r²SCAN + SOC run on AgGaSSe (Cc) finished: electrical conductivity per relaxation time σ/τ of the undoped material in its most conductive direction at 600 K = 4.9e-05 ×10¹⁸ per Ω m s, electrical conductivity per relaxation time σ/τ of the undoped material in its most conductive direction at 900 K = 0.0047 ×10¹⁸ per Ω m s, undoped electrical conductivity normalised by relaxation time τ (second principal axis, 600 K) = 3.9e-05 ×10¹⁸ per Ω m s, undoped electrical conductivity normalised by relaxation time τ (second principal axis, 900 K) = 0.0041 ×10¹⁸ per Ω m s, intrinsic conductivity per relaxation time σ/τ at 600 K along the least conductive axis = 3.9e-05 ×10¹⁸ per Ω m s, intrinsic conductivity per relaxation time σ/τ at 900 K along the least conductive axis = 0.0040 ×10¹⁸ per Ω m s